## CrPS$_4$ (C2/m, No. 12)
r2SCAN+rVV10 results
in-plane effective electron mass m*$_e$,∥: 0.82 m0
electron DOS mass m$_{de}$: 1.5 m0
effective DOS N$_c$ (T = 300 K): 4.4e+19 per cm³
energy distance to the next-lowest conduction band with the same spin orientation: 0.14 eV
effective mass of holes: 1.7 m0
in-plane hole effective mass m*$_h$,∥: 1.1 m0

## PbGeI$_4$ (C2/m, No. 12)
r2SCAN+rVV10 results
in-plane effective electron mass m*$_e$,∥: 0.27 m0
electron DOS mass m$_{de}$: 0.53 m0
effective DOS N$_c$ (T = 300 K): 9.7e+18 per cm³
energy separation between the two lowest conduction bands: 0.38 eV
effective mass of holes: 1.2 m0
in-plane hole effective mass m*$_h$,∥: 1.4 m0

## DyBiBr$_6$ (C2, No. 5)
r2SCAN+rVV10 results
in-plane effective electron mass m*$_e$,∥: 2.5 m0
electron DOS mass m$_{de}$: 5.3 m0
effective DOS N$_c$ (T = 300 K): 3e+20 per cm³
energy separation between the two lowest conduction bands: 0.04 eV
effective mass of holes: 2.0 m0
in-plane hole effective mass m*$_h$,∥: 1.9 m0

## PuO$_2$(OH)$_2$ (C2/m, No. 12)
r2SCAN+rVV10 results
in-plane effective electron mass m*$_e$,∥: 36 m0
electron DOS mass m$_{de}$: 30 m0
effective DOS N$_c$ (T = 300 K): 4.1e+21 per cm³
energy distance to the next-lowest conduction band with the same spin orientation: 0.37 eV
effective mass of holes: 3.8 m0
in-plane hole effective mass m*$_h$,∥: 2.6 m0